DFT results

crystal	method	remark	RI at 633 nm
Si0.661N0.339:H glass (38 at.% H, density 2.170 g/cm³)	r2SCAN with HSE06's shift	a learned potential made the glass; this method failed a lab check: refractive index	2.383
In-Sn-O glass (cation ratio In:Sn = 50:50)	r2SCAN with HSE06's shift	a learned potential made the glass	2.126
B–N glass (56 at.% B and 44 at.% N, density 2.359 g/cm³)	r2SCAN with HSE06's shift	a learned potential made the glass; this method failed a lab check: refractive index	2.347
In-Zn-O glass (cation ratio In:Zn = 71:29)	r2SCAN with HSE06's shift	a learned potential made the glass	2.166
ZnAlGaOx glass (Zn:Al:Ga = 50:34:16)	r2SCAN with HSE06's shift	a learned potential made the glass	1.847